Computed values

formula & system & functional & remark & result \\
\hline
amorphous GeO2 & Hf on Ge's site, mean over sites, Fermi level at the valence band's top, against hcp Hf and Ge & DFT (r2SCAN) & the same calculation in HSE06 failed its lab check; a learned potential made the glass; only 2 of 6 sites gave a value & defect formation energy (q = -1) -0.52 eV \\
amorphous Si2N2O & H_i defect, site mean, εF = ε_VBM, chemical potential taken from the total energy of the H2 molecule & DFT (r2SCAN) & the same calculation in HSE06 failed its lab check in oxides; a learned potential made the glass & defect formation energy (q = +1) -1.50 eV; defect formation energy (q = 0) 1.05 eV; defect formation energy (q = -1) 2.56 eV \\
amorphous Zr2Al2O7 & Nb_Al defect, average over sites, Fermi level at the valence band maximum, μ_Nb from bcc Nb and μ_Al from fcc Al & DFT (r2SCAN) & the same calculation in HSE06 failed its lab check; a learned potential made the glass & defect formation energy (q = +2) -2.64 eV; defect formation energy (q = +1) -0.03 eV; defect formation energy (q = 0) 3.27 eV; defect formation energy (q = -1) 6.89 eV \\
amorphous Al2SiO5 & H_O defect, mean of the individual site values, EF at the valence band top, Δμ = 0 relative to the H2 and O2 molecules & hybrid DFT (HSE06) & this method failed its lab check; a learned potential made the glass; HSE06 spreads holes too much in silica & defect formation energy (q = +1) 1.79 eV; defect formation energy (q = 0) 6.80 eV \\
amorphous Al3NO3 & F_N defect, mean of the individual site values, EF at the valence band top, Δμ = 0 relative to the F2 and N2 molecules & hybrid DFT (HSE06) & this method failed its lab check in oxides; a learned potential made the glass; the carrier often lies away from the defect & defect formation energy (q = -1) 4.43 eV \\
amorphous Nb2O5 & v_O defect, site mean, εF = ε_VBM, chemical potential taken from the total energy of the O2 molecule & DFT (r2SCAN) & the same calculation in HSE06 failed its lab check; a learned potential made the glass & defect formation energy (q = +2) -1.88 eV; defect formation energy (q = +1) 1.13 eV; defect formation energy (q = 0) 4.04 eV \\
amorphous La2Hf2O7 & In_Hf defect, mean over sites, Fermi level at the valence band's top, against tetragonal In and hcp Hf & DFT (r2SCAN) & the same calculation in HSE06 failed its lab check; a learned potential made the glass & defect formation energy (q = 0) 7.77 eV; defect formation energy (q = -1) 8.03 eV; defect formation energy (q = -2) 12.05 eV; defect formation energy (q = -3) 15.01 eV \\
amorphous Ta2O5 & Yb_Ta defect, EF = E_VBM, μ_Yb = E(fcc Yb), μ_Ta = E(bcc Ta), energies per atom, average over sites & DFT (r2SCAN) & the same calculation in HSE06 failed its lab check; a learned potential made the glass; a lower structure may be missing & defect formation energy (q = -2) 5.07 eV \\
amorphous La2O3 & F_i defect, site mean, εF = ε_VBM, chemical potential taken from the total energy of the F2 molecule & DFT (r2SCAN) & the same calculation in HSE06 failed its lab check; a learned potential made the glass & defect formation energy (q = 0) -2.77 eV; defect formation energy (q = -1) -2.62 eV \\
NaCl & neutral Cl vacancy, rock-salt, charge 0, unpaired electrons: 1 & hybrid DFT (HSE06) & this method missed its lab check & defect formation energy (reference: ½ Cl2, isolated molecule) 4.67 eV \\
amorphous WO3 & interstitial Cl, mean over sites, Fermi level at the valence band's top, against Cl2 molecules & hybrid DFT (HSE06) & this method failed its lab check; a learned potential made the glass & defect formation energy (q = +1) -1.69 eV; defect formation energy (q = 0) 1.02 eV; defect formation energy (q = -1) 2.38 eV \\
amorphous Sc2O3 & N_i defect, site mean, εF = ε_VBM, chemical potential taken from the total energy of the N2 molecule & DFT (r2SCAN) & the same calculation in HSE06 failed its lab check; a learned potential made the glass & defect formation energy (q = +1) 1.74 eV; defect formation energy (q = 0) 3.39 eV; defect formation energy (q = -1) 5.26 eV; defect formation energy (q = -2) 7.69 eV; defect formation energy (q = -3) 9.63 eV \\